Crystal, Symmetry, Method, Remark, Total magnetic moment [μB per formula unit]
Er6BeS5, "C2/m, monoclinic", DFT-r2SCAN, 4f moments left out, 0.00
HfNbGe, "P6_3/mmc, hexagonal", DFT-r2SCAN, -, 0.00
TiVCN, "P4/nmm, tetragonal", DFT-r2SCAN, the magnetic order is undecided, 0.00
Ca5Ta4O15, "P-3c1, trigonal", DFT-HSE06, -, 0.00
TlCaBr3, Cmcm, DFT-PBE, -, 0.00
BaCa2Au4, "Immm, orthorhombic", DFT-PBE, -, 0.00
BaCa5, "Cm, monoclinic", DFT-r2SCAN, -, 0.08
La2FeAlO6, "C2/m, monoclinic", DFT-PBEsol, another spin order may be lower, 5.0